TiO₂ (titanium dioxide) [#152] | PBEsol+U | unit-cell volume 179.8 Å³ | number of atoms in the cell 9
HfTaN2 [P-6m2] | PET-OMat-S (machine-learned potential) | unit-cell volume 44.55 Å³ | number of atoms in the cell 4
Tl₆WO₁₂ [#148] | GGA-PBEsol | unit-cell volume (hexagonal axes, Z = 3) 776.4 Å³ | volume per atom 13.62 Å³
CuAu-ordered Ga₀.₅Al₀.₅N | DFT-LDA | unit-cell volume 42.39 Å³ | number of atoms in the cell 4 | volume per atom 10.60 Å³
YRh₂Ga₂ [#69] | HSE06 hybrid DFT | unit-cell volume (20 atoms) 353.5 Å³ | volume per atom 17.68 Å³
HfTiNi6 [Cmmm] | vdW-DF | unit-cell volume 205.8 Å³ | number of formula units Z 2
CdZnS₂ [#156] | PET-OMAD-S+D3(BJ) (machine-learned potential) | unit-cell volume 85.02 Å³ | number of formula units Z 1 | volume per atom 21.25 Å³
CaBi₃Ge₃Sb₅O₂₄ [#143] | r2SCAN meta-GGA | unit-cell volume 466.6 Å³ | number of formula units Z 1
In2ScAlAs4 [R3m] | GGA-PBEsol | unit-cell volume (hexagonal axes, 24 atoms) 639.9 Å³
SnSi4Ge2C3 [Imm2] | GFN1-xTB (tight binding) | unit-cell volume (20 atoms) 312.8 Å³ | volume per atom 15.64 Å³
Ag₂MgGeS₄ [#31] | r2SCAN+rVV10 | unit-cell volume 352.5 Å³ | number of atoms in the cell 16
GaPO₄ (gallium phosphate) [#82] | MACE-MPA-0 (machine-learned potential) | unit-cell volume 192.2 Å³ | number of atoms in the cell 12
C₄H₄Cl₂ [#2] | HSE06+D3 | unit-cell volume 277.8 Å³ | number of formula units Z 2
Ca₂CrF₆ [#51] | r2SCAN+U | unit-cell volume 250.2 Å³ | number of atoms in the cell 18 | volume per atom 13.90 Å³
HfZrNb₂Ga₂ [#129] | PET-MAD-S 1.6 (machine-learned potential) | unit-cell volume 226.3 Å³ | number of atoms in the cell 12
AlAs (aluminum arsenide) | PET-OMAD-S (machine-learned potential) | unit-cell volume 183.2 Å³ | number of formula units Z 4
MnPt5 [Cmmm] | SevenNet-0 (machine-learned potential) | unit-cell volume (Z = 2) 183.1 Å³
ZrFeNiSi₂ [#119] | GGA-PBEsol | unit-cell volume 133.3 Å³ | number of formula units Z 2
GaInO₃ [#12] | GGA-PBEsol | unit-cell volume 230.0 Å³ | number of atoms in the cell 20
Cd₄SnTe₅ [#139] | r2SCAN meta-GGA | unit-cell volume 576.5 Å³ | number of formula units Z 2
Ba2AuS [Pmmn] | r2SCAN+rVV10 | unit-cell volume (8 atoms) 274.2 Å³
LuSb₂O₄Cl [#123] | SevenNet-l3i5 (machine-learned potential) | unit-cell volume 124.9 Å³ | number of formula units Z 1
K₂LaPrO₄ [#10] | r2SCAN meta-GGA | unit-cell volume 147.0 Å³ | number of atoms in the cell 8 | volume per atom 18.37 Å³
NiAgCu₂ [#139] | GGA-PBEsol | unit-cell volume (8 atoms) 99.09 Å³
Sr₄PbTe₅ [#139] | r2SCAN meta-GGA | unit-cell volume (Z = 2) 745.3 Å³
MgLaScIn [#44] | HSE06 hybrid DFT | unit-cell volume (8 atoms) 212.2 Å³
MgCuAlTe₃ [#8] | N12 | unit-cell volume (Z = 2) 346.3 Å³ | volume per atom 28.86 Å³
GdBiV₂O₈ [#119] | GGA-PBE | unit-cell volume 346.1 Å³ | number of atoms in the cell 24 | volume per atom 14.42 Å³
Pd₈TeS [#81] | r2SCAN meta-GGA | unit-cell volume 160.3 Å³ | number of formula units Z 1
Cs₂RbI₃ [#12] | HSEsol | unit-cell volume (24 atoms) 1292 Å³
Ag2Te [P212121] | PET-OMAD-S (machine-learned potential) | unit-cell volume 265.4 Å³ | number of formula units Z 4
AlInGa₆P₄As₄ [#1] | GFN1-xTB (tight binding) | unit-cell volume 369.8 Å³ | number of atoms in the cell 16 | volume per atom 23.11 Å³